formula, space group, theory, remark, result, expt.
cesium silver manganese sulfide Cs2AgMnS4, Fddd, r²SCAN+rVV10, -, ΔE_hull 76 meV/atom; atomization energy per atom 3.45 eV/atom; ρ 3.95 g/cc, -
rhombohedral holmium oxyfluoride, -, DFT (r2SCAN), 4f levels left out, ΔE_hull 0.0 meV/atom; ρ 8.66 g/cc, HoOF (phase not stated): density = 8.4 g/cm³
cesium rubidium lead fluoride CsRb2Pb2F7, C2/m, DFT (r2SCAN), -, ΔE_hull 36 meV/atom; atomization energy per atom 3.87 eV/atom; ρ 5.17 g/cc; SOC-corrected formation energy -2.643 eV/atom, -
Na3MnGa3O8, R-3m, r²SCAN+U, -, ΔE_hull 0.0 meV/atom; ρ 4.74 g/cc, -
CrTeBr, P3m1, r²SCAN+rVV10, -, ΔE_hull 0.0 meV/atom; atomization energy per atom 3.32 eV/atom; ρ 5.40 g/cc; SOC-corrected formation energy -0.733 eV/atom, -
Cs2UI6, Fm-3m, r²SCAN+U, -, ΔE_hull 0.0 meV/atom; ρ 4.78 g/cc, -
Ag2CuMnO4, P2/m, r²SCAN+U, -, ΔE_hull 5 meV/atom; ρ 6.90 g/cc, -
cesium copper fluoride CsCuF6, R-3m, DFT (r2SCAN), -, ΔE_hull 35 meV/atom; atomization energy per atom 2.87 eV/atom; ρ 3.81 g/cc, -
barium arsenide Ba5As4, Cmce, r²SCAN+rVV10, -, ΔE_hull 0.0 meV/atom; atomization energy per atom 3.97 eV/atom; ρ 5.28 g/cc, -
sodium hafnium antimonide Na8HfSb4, Fd-3m, r²SCAN+rVV10, -, ΔE_hull 0.0 meV/atom; atomization energy per atom 2.66 eV/atom; ρ 3.57 g/cc; SOC-corrected formation energy -0.586 eV/atom, -
francium silver plutonium bromide Fr2AgPuBr6, Fm-3m, r²SCAN+rVV10, -, ΔE_hull 0.0 meV/atom; ρ 5.86 g/cc; SOC-corrected formation energy -1.677 eV/atom, -
Fr2GeOS2, C2/m, r²SCAN+rVV10, -, ΔE_hull 0.0 meV/atom; ρ 5.17 g/cc; SOC-corrected formation energy -1.397 eV/atom, -